Calculated properties

[r2SCAN] SrPtH4 in Immm: calculated Eg = 2.0 eV
[HSE06] Br2 Ni1 Se6 in P1̄: calculated Eg = 1.8 eV